Crystal, Space group, Case, Functional, Result
La4Ge3, I-43d, "neutral vacant La site, 28-atom supercell, Ge-rich conditions", r²SCAN, defect formation energy 2.00 eV
Ca2CuZn6, P-3m1, -, r²SCAN, Cu–Zn nearest-neighbor distance 2.58 Å; first-neighbor distance r(Zn–Zn) 2.58 Å; Ca–Zn nearest-neighbor distance 3.03 Å
PaSeBr2, P21/m, -, r2SCAN+rVV10, ΔE_hull 75 meV per atom; cohesive energy of the solid 4.73 eV/atom; density ρ 5.68 g/cm³; formation energy with SOC -1.589 eV/atom
orthorhombic perovskite RhPrO3, -, -, r²SCAN, bulk modulus 198 GPa
ZnCu2Ti2, I4/mmm, -, r²SCAN, "ω_p 4.66 eV; rms Fermi velocity ⟨v_F²⟩^(1/2) 5.44 ×10⁵ m/s; bulk resistivity × electron mean free path 12.6 ×10⁻¹⁶ Ω m²; ω_p,min 4.16 eV; ω_p,max 4.89 eV; ρ_0λ along the best axis 11.7 ×10⁻¹⁶ Ω m²"
Au4Sr3BaSi4, C2/m, -, DFT-LDA, N(E) within ~0.4 eV of E_F 0.656 states/eV per atom
YLaSi, P4/nmm, -, r²SCAN, avg. Bader charge (La) 1.17 e; avg. Bader charge (Y) 1.17 e; avg. Bader charge (Si) -2.33 e
alumotantite (TaAlO4), -, -, r²SCAN, absolute value of the nuclear quadrupole coupling constant of tantalum 869 MHz; maximum tantalum nuclear quadrupole resonance (NQR) frequency 180 MHz
Co2HfThH6, R-3m, -, r²SCAN, imaginary dielectric function ε_2 (interband only) at 0.5 eV 9.9; imaginary dielectric function ε_2 (interband only) at 0.75 eV 14; imaginary dielectric function ε_2 (interband only) at 1 eV 12; imaginary dielectric function ε_2 (interband only) at 1.25 eV 7.7; imaginary dielectric function ε_2 (interband only) at 1.5 eV 7.7; imaginary dielectric function ε_2 (interband only) at 2 eV 9.3
AlIrCo, F-43m, spin-parallel state, rVV10, mean atomic volume 16.3 Å^3/atom
MoTaN, P4/nmm, -, rSCAN, N(E) within ~0.2 eV of E_F 0.257 states/eV per atom
CuBSe2, C2/m, 300 K, r²SCAN, phonon frequency at 50% of cumulative κ_lat (grain size 100 nm) 69 cm-1; phonon frequency at 90% of cumulative κ_lat (grain size 100 nm) 166 cm-1